Simulation summary

Ni1 S1 Te1 (Pmn21) / r²SCAN / magnitude of m_s(Ni) with SOC: 1.07 Bohr magnetons
Mn1 Pt1 Se4 (P2/m) / r2SCAN+rVV10 / magnitude of m_s(Mn) with SOC: 3.27 Bohr magnetons
BaNp2F8 (C2/m) / r²SCAN / magnitude of m_s(Np) with SOC: 3.36 Bohr magnetons
Br4 In1 Pu1 (C2/c) / r2SCAN+rVV10 / magnitude of m_s(Pu) with SOC: 4.62 Bohr magnetons / total spin moment (SOC included): 4.86 μB per formula unit
Ba2 Li3 S6 U1 (C2/m) / r2SCAN+rVV10 / magnitude of m_s(U) with SOC: 1.09 Bohr magnetons
Ca2 Cr1 O6 Sb1 (P21/c) / r2SCAN+U / magnitude of m_s(Cr) with SOC: 2.44 Bohr magnetons / total spin moment (SOC included): 3.00 μB per formula unit
Mn1 Ni1 O6 Te1 (P42nm) / r2SCAN+U / magnitude of m_s(Ni) with SOC: 1.66 Bohr magnetons / magnitude of m_s(Mn) with SOC: 2.75 Bohr magnetons / total spin moment (SOC included): 5.00 μB per formula unit
CmH2Cl (P-3m1) / r2SCAN+rVV10 / size of the spin moment μ_S per curium atom with spin-orbit interaction included: 6.03 Bohr magnetons